r²SCAN predicts that Ru2Al3 (space group I4/mmm) has a plasma energy ħω_p of 4.4 eV, an rms Fermi velocity of 0.66 ×10⁶ m/s, a logarithmic average phonon frequency ω_log of 25 meV, a coupling-weighted RMS phonon energy of 30 meV, an Eliashberg function moment 2∫ω α²F(ω) dω of 150 meV² and a phonon energy ħω where cumulative λ(ω) reaches λ/2 of 23 meV.
r²SCAN predicts that Sr2IrSn8 (space group #123) has a plasma frequency ωp of 3.26 eV, a Fermi velocity vF (rms) of 6.56 ×10⁵ m/s, an electrical resistivity times electron MFP of 32.4 ×10⁻¹⁶ Ω m², a minimum unscreened plasma frequency of 2.59 eV, a highest plasma frequency ωp in any direction of 3.55 eV and a ρ × λ (best axis) of 27.9 ×10⁻¹⁶ Ω m².
r²SCAN gives RuPtAl2 (space group #123) a density of 10.68 g/cc, an energy above the convex hull of competing phases of -22 meV/atom, a cohesive energy per atom of 5.80 eV atom⁻¹ and a DOS at EF of 0.14 per eV per atom.
HSE gives glassy Si10As48Te42 (at.%) (remark: a learned potential made the glass) a calculated E_gap (excl. tail states) of 1.497 eV.
r²SCAN predicts that ordered Sr0.5Ca0.5SbO2Cl (space group #38) has a ΔHf of -2.29 eV atom⁻¹.
r²SCAN predicts that Ce4Pa3UN8 (space group #166) has a net magnetization of 0.05 μB per atom.
r²SCAN predicts that LaCuO2 (space group #194) has a bulk-to-shear modulus ratio of 4.06, a longitudinal speed of sound of 5.17 km/s, a vt of 2.22 km/s, a Debye velocity of 2.51 km/s, a TD of 285 K and a κph,min of 0.78 W/(m·K).
r2SCAN+U gives CrO (chromous oxide) (space group #66) (calculated at 600 K) a median mean free path of heat-carrying phonons of 38 nm, a median group speed of heat-conducting phonon modes of 3.9 km/s and a κ-weighted median phonon relaxation time of 9.2 ps.
r²SCAN gives AuGeSi (space group #38) a shear modulus of elasticity of 30.1 GPa, an E-modulus of 79.4 GPa, a Poisson's ratio of 0.32, a density of 7.68 g/cc, a bulk modulus of 56.2 GPa and a universal elastic anisotropy (AU) of 5.9.
r²SCAN gives NiPd2Sn4 (space group Cm) (-3% biaxial strain in the (010) plane) a maximum first-shell bond length around nickel of 2.773 Å and an out-of-plane strain normal to (010) of 3.465 %.
r²SCAN gives CaSn2O5 (space group #2) a C44 of 53.5 GPa, a C55 of 63.0 GPa, a C66 of 67.3 GPa, a C14 of 11.9 GPa, a C15 of 8.4 GPa and a C16 of -4.7 GPa.
GGA-PBEsol predicts that R-phase NiTi (space group #147) (applied [0001]–[1-100] shear of +3.38%) has an average DOS within approximately ±0.4 eV of the Fermi level of 1.189 states/eV per atom, a strain energy per atom of 1.901 meV/atom and a shear stress component of 1.389 GPa.